DFT results

Q: What does GGA-PBEsol give for monoclinic yttrium pyrogermanate (#12) (+2% biaxial (001) strain at constant perpendicular cell length) (remark: without LO-TO splitting)?
A: The highest Γ-point phonon frequency is 898 cm^-1.

Task: estimate the LDA result for tetragonal Ca₉In₄(101) (#87) (t_film = 4.9 Å).
Answer: electronic density of states near the Fermi level (within about 0.2 eV) 0.507 states/eV per atom

Task: estimate the r²SCAN result for trigonal HfPdTe₄ (#164).
Answer: electronic density of states near the Fermi level (within about 0.2 eV) 0.261 states/eV per atom, bulk resistivity × MFP, directional mean 70.57 10⁻¹⁶ Ω m², in-plane ρ0 × λ (⊥ c) 65.17 10⁻¹⁶ Ω m² and bulk resistivity × MFP, c direction 84.61 10⁻¹⁶ Ω m²

Q: What does r2SCAN shifted to the HSE06 gap give for rhombohedral holmium oxyfluoride (#166)?
A: The refractive index extrapolated to infinite wavelength is 1.77, the electronic contribution to the dielectric constant is 3.14, the real part of the complex refractive index at 589 nm is 1.79, the Δn (long-wavelength limit) is 0.024, the birefringence at a wavelength of 589 nm is 0.026 and the Vd is 64.
In experiments on HoOF (phase not stated), the refractive index is 1.785 (at 589 nm).

Q: What does r²SCAN give for monoclinic NbNi₆Cu₅ (#10)?
A: The mean atomic volume is 11.4 Å³ per atom.

Q: What does r²SCAN give for monoclinic SrSnHgO₂I₂ (#8)?
A: The lowest zone-centre optic mode frequency (negative when imaginary) is -43.79 cm^-1, the average high-frequency dielectric constant is 5.327 and the mean long-wavelength refractive index is 2.308.

Q: What does r2SCAN with HSE06 band edges give for interstitial H in Cu2InGaS4 (I-4)?
A: The zero-phonon energy for hole capture at a centre of charge -1 is 1.05 eV, the relaxation energy E_rel (hole capture, initial charge -1) is 0.42 eV, the average vibrational quantum for hole capture by a center of charge -1 is 21 meV, the lower limit on the Huang–Rhys factor for hole capture by a center of charge -1 is 19.7, the classical barrier for nonradiative hole capture in charge state -1 is 0.24 eV and the emission peak energy for radiative hole capture in charge state -1 is 0.64 eV.

Q: What does r2SCAN + spin-orbit coupling give for monoclinic HfSnSe₃ (#11)?
A: The r2SCAN gap with SOC is 0.16 eV.

Q: What does r2SCAN+U give for rhombohedral Cs₄KLiFe₂F₁₂ (#166)?
A: The rms atomic displacement of cesium per Cartesian direction at 298 K is 0.143 angstrom, the rms atomic displacement of potassium per Cartesian direction at 298 K is 0.112 angstrom, the rms atomic displacement of lithium per Cartesian direction at 298 K is 0.148 angstrom, the rms atomic displacement of iron per Cartesian direction at 298 K is 0.103 angstrom and the rms atomic displacement of fluorine per Cartesian direction at 298 K is 0.152 angstrom.

Task: estimate the r2SCAN with HSE06 band edges result for interstitial Ta in β-Li3TaO4 (C2/c).
Answer: number of unpaired electrons in the -2 charge state 1 and number of unpaired electrons in the -3 charge state 0.00

Task: estimate the r²SCAN result for Co2PdPt9 (P4/mmm).
Answer: Fermi-level density of states g(EF) in the presence of SOC 0.88 per eV per atom

Task: estimate the r2SCAN+U result for Mn3O2(BO3) (Pbam).
Answer: electron occupation of the 3d subshell per manganese atom 5.1, occupied Mn 3d band center relative to the valence band maximum -3.19 eV, electron occupation of the 2p subshell per boron atom 1.0, occupied B 2p band center relative to the valence band maximum -6.00 eV, electron occupation of the 2p subshell per oxygen atom 5.1 and occupied O 2p band center relative to the valence band maximum -4.42 eV